Computed values

Tb$_{10}$In$_{3}$Bi$_{3}$ in #189 by r²SCAN+rVV10 => volume of the conventional unit cell (Z = 1) 465.0 Å³, volume per atom 29.06 Å³
TaIr$_{4}$Al$_{5}$ in #123 by DFT-PBEsol => volume of the conventional unit cell (Z = 1) 139.5 Å³
TaSTe in #187 by PBE+D3(BJ) => volume of the conventional unit cell (6 atoms) 128.6 Å³
ordered VS$_{0.5}$Se$_{1.5}$ in #25 by r²SCAN+D3(BJ) => volume of the conventional unit cell (12 atoms) 236.0 Å³, volume per atom 19.66 Å³
Ta$_{2}$PtC in #194 by DFT-r2SCAN => volume of the conventional unit cell 113.3 Å³, number of atoms in the cell 8, volume per atom 14.16 Å³
Co$_{7}$Cu in #225 by DFT-r2SCAN => volume of the conventional unit cell (Z = 4) 348.6 Å³
D022 titanium trialuminide by DFT-r2SCAN => volume of the conventional unit cell (Z = 2) 125.0 Å³
1T-TiSe2 in P-3m1 by optB86b-vdW => volume of the conventional unit cell (3 atoms) 64.44 Å³
Ni$_{5}$As in #12 by DFT-PBEsol => volume of the conventional unit cell (24 atoms) 261.9 Å³
TaMoC$_{2}$ in #166 by DFT-PBEsol => volume of the conventional unit cell (hexagonal axes) 126.6 Å³, number of formula units Z 3, volume per atom 10.55 Å³
TiSnO4 in I-4m2 by AM05 => volume of the conventional unit cell (12 atoms) 156.0 Å³
NiSi2 in Fm-3m by DFT-PBE => volume of the conventional unit cell (Z = 4) 161.8 Å³, volume per atom 13.49 Å³